First-principles data

HSE06 run on LiPu3Br8 (lithium plutonium bromide) in R-3m finished: calculated band gap = 0.00 eV
r2SCAN run on intermetallic TiV4Mn5 in P4/mmm finished: permittivity at 633 nm (ε1) = 4.8, permittivity at 633 nm (ε2) = 18
r2SCAN+U shifted to the HSE06 gap run on CoFeP4O12 in C2/c finished: refractive index at long wavelengths = 1.64, electronic permittivity = 2.70, refractive index at 589 nm = 1.66, birefringence at long wavelengths = 0.030, birefringence at 589 nm = 0.032, Abbe number = 65
r2SCAN+rVV10 run on a-Si-Al-Hf-O (cation ratio Si:Al:Hf = 38:33:29) (remark: a learned potential made the glass) finished: harmonic heat capacity (100 K) = 0.166 J/(g K), harmonic heat capacity (150 K) = 0.262 J/(g K), harmonic heat capacity (200 K) = 0.342 J/(g K), harmonic heat capacity (250 K) = 0.408 J/(g K), harmonic heat capacity (300 K) = 0.460 J/(g K), harmonic heat capacity (400 K) = 0.534 J/(g K)
r2SCAN+rVV10 run on RbBiBr4 (rubidium bismuth bromide) in C2/c finished: electrons per atom (filled shells, Rb 4p) = 6.0, band centre from the valence band top (filled shells, Rb 4p) = -9.42 eV, electrons per atom (filled shells, Bi 6s) = 2.0, band centre from the valence band top (filled shells, Bi 6s) = -9.30 eV, electrons per atom (filled shells, Bi 6p) = 2.0, electrons per atom (filled shells, Br 4p) = 5.5
r2SCAN+U run on MoPO4 in Cmcm finished: bulk modulus = 117 GPa
r2SCAN run on LaCu5 in F-43m finished: states at the Fermi level = 0.40 per eV per atom
r2SCAN run on intermetallic Hf3TaGa2 in Fmm2 finished: electrons per atom (filled shells, Hf 5d) = 3.0, band centre from the Fermi level (filled shells, Hf 5d) = -1.44 eV, electrons per atom (filled shells, Ta 5d) = 3.9, band centre from the Fermi level (filled shells, Ta 5d) = -1.31 eV, electrons per atom (filled shells, Ga 4s) = 1.0, band centre from the Fermi level (filled shells, Ga 4s) = -6.76 eV
r2SCAN+U+rVV10 with independent particles and HSE06's gap, at 589 nm run on lawrencite (FeCl2), at the r2SCAN+U+rVV10 geometry finished: refractive index = 1.93, birefringence = 0.0966; vs experiment: refractive index 1.567 (lawrencite, at 589 nm, hexagonal crystal)
r2SCAN with HSE06 band edges run on CuAl3As2Se2 in P-4m2, oxygen at the arsenic position (O(As)) finished: unpaired electrons (charge +1) = 0.00, unpaired electrons (charge 0) = 1, unpaired electrons (charge -1) = 0.00
r2SCAN+rVV10 with HSE06 band edges run on Ge4Se9 in Pca21, phosphorus at the selenium position (P(Se)), Wyckoff site 4a, (x, y, z) = (0.18, 0.54, 0.81), atomic chemical potentials minimizing the defect formation energy finished: formation energy with Fermi level at valence band top (charge +1) = 0.77 eV, formation energy with Fermi level at valence band top (charge 0) = 1.56 eV, formation energy with Fermi level at valence band top (charge -1) = 2.44 eV
r2SCAN run on intermetallic KLiSn in I4/mmm finished: nearest neighbours (Sn–Sn) = 2.85 Å, nearest neighbours (Li–Sn) = 2.88 Å, nearest neighbours (K–Sn) = 3.68 Å
r2SCAN run on intermetallic SrMg9Al3 in C2/m finished: resistivity times mean free path along worst axis = 22.0 ×10⁻¹⁶ Ω m²
HSE06+BSE run on moganite (SiO2), +3% axial strain along [100] at fixed cross-section finished: binding energy of the lowest direct exciton = 1.162 eV, refractive index at 589 nm with excitons = 1.591; vs experiment: unstrained SiO2 (quartz, P3121): refractive index 1.553 (at 589.3 nm, 293 K); unstrained SiO2 (α-quartz, P3121): exciton binding energy 0.6 eV (single crystal, approximate, absorption edge minus first exciton peak)
r2SCAN+rVV10 run on YRe2SiC in Cmcm, (112) surface finished: surface energy = 2.24 J/m2
r2SCAN run on CaNiAs (calcium nickel arsenide) in I41md finished: elastic constant (C11) = 134 GPa, elastic constant (C12) = 44.4 GPa, elastic constant (C13) = 64.6 GPa, elastic constant (C33) = 173 GPa, elastic constant (C44) = 43.8 GPa, elastic constant (C66) = 40.1 GPa
r2SCAN run on HfPd2Zn2 in C2/c finished: mean Bader charge (Hf) = 1.66 e, mean Bader charge (Pd) = -0.83 e, mean Bader charge (Zn) = 0.00 e
r2SCAN run on Ti2Nb5 in I4/mmm finished: largest atomic moment = 0.72 μB, magnetisation = 0.00 T, size of the spin polarisation at Fermi level = 0.00 %, lead of parallel spins over the best other order = -16 meV per magnetic atom
TASK run on MnPt2Se6 (manganese platinum selenide) in C2/m, ferromagnetically ordered finished: largest spin moment on one atom = 3.728 μB
r2SCAN+rVV10 run on RbSnBr2F in P21/m, tin-119 Mössbauer spectra finished: isomer shift against CaSnO3 or SnO2 (Sn) = 3.67 mm/s, quadrupole splitting (Sn) = 1.28 mm/s, field gradient Vzz (Sn) = -15.3 ×10²¹ V/m², field gradient's asymmetry (Sn) = 0.18
Meep, on r2SCAN run on Ta2V3Si (tantalum vanadium silicide) in P63/mmc finished: wire-grid extinction ratio at 193 nm = 18.8 dB, wire-grid transmittance at 193 nm = 33 %
r2SCAN with spin–orbit coupling run on HgCdTe2 (mercury cadmium telluride) in P3m1 (remark: The undoped crystal's own electrons and holes change the coefficient by 10 μV/K or more up to 10¹⁹ per cm³ at 300 K, up to 10¹⁹ at 600 K and up to 10²⁰ at 900 K, and the second set's often at heavier doping and lower temperature too. Those values, of which some even have their sign reversed, hang on the gap, and on giving electrons and holes the same relaxation time. r2SCAN usually makes a gap too narrow. HSE06 gives these bands a gap of 0.34 eV) finished: undoped Seebeck coefficient (a, 300 K) = -94 μV/K, undoped Seebeck coefficient (a, 600 K) = -85 μV/K, undoped Seebeck coefficient (a, 900 K) = -81 μV/K, undoped Seebeck coefficient (c, 300 K) = -112 μV/K, undoped Seebeck coefficient (c, 600 K) = -95 μV/K, undoped Seebeck coefficient (c, 900 K) = -83 μV/K
r2SCAN run on Ca8Pd2Sb in C2/m finished: unscreened plasma energy of free electrons = 2.29 eV, least unscreened plasma energy over polarisations = 2.17 eV, lowest plasmon = 9.88 eV, plasmonic quality −ε1/ε2 at 633 nm = 0.64, sunlight absorbed by an opaque piece = 45 %, daylight through a 10 nm film = 50 %
r2SCAN run on ScRu2GaC (scandium ruthenium gallium carbide) in Cmcm finished: electrons per atom (filled shells, Sc 3d) = 1.7, band centre from the Fermi level (filled shells, Sc 3d) = -2.72 eV, electrons per atom (filled shells, Ru 4d) = 7.2, band centre from the Fermi level (filled shells, Ru 4d) = -2.74 eV, electrons per atom (filled shells, Ga 4s) = 1.1, band centre from the Fermi level (filled shells, Ga 4s) = -7.01 eV
r2SCAN run on hexagonal V2N (0001), terminated by 3 V over 2 N finished: work function = 4.85 eV
HSE06 with spin–orbit coupling run on In0.625Al0.375As/In0.3125Ga0.6875As0.75Sb0.25 on InP(001) finished: electron barrier from the first layer into the second = -0.221 eV, hole barrier from the first layer into the second = -0.433 eV, calculated first layer's gap = 1.149 eV, calculated second layer's gap = 0.495 eV
r2SCAN+rVV10 shifted to the HSE06 gap run on Rb2CeScS4 in P2/m finished: refractive index at 589 nm (perpendicular to the ab plane) = 2.04, refractive index at 589 nm (along b) = 2.18, refractive index at 589 nm (along a) = 2.18
r2SCAN+rVV10 run on C4H5O3F3 in P-1 finished: elastic constant (C24) = 1.1 GPa, elastic constant (C25) = -0.5 GPa, elastic constant (C26) = -1.7 GPa, elastic constant (C34) = -1.3 GPa, elastic constant (C35) = 1.1 GPa, elastic constant (C36) = -0.6 GPa
r2SCAN with HSE06 band edges run on CoGeTe in Pbca, hydrogen interstitial (H(i)) finished: transition level above valence band (+1/0) = 0.78 eV, transition level below conduction band (+1/0) = 0.01 eV
HSE06 run on Ti3Ru3BP2 in P-62m, cell parameters taken from Sc3Ru3BP2 finished: calculated band gap = 0.00 eV
r2SCAN+rVV10 run on Cu2InTe3 in Cc finished: elastic constant (C46) = -5.8 GPa
r2SCAN with spin–orbit coupling run on SnB2O3F2 in P31m, electron carriers finished: highest power factor over relaxation time (300 K) = 14 ×10¹⁰ W/(m K² s), highest power factor over relaxation time (600 K) = 33 ×10¹⁰ W/(m K² s), highest power factor over relaxation time (900 K) = 45 ×10¹⁰ W/(m K² s)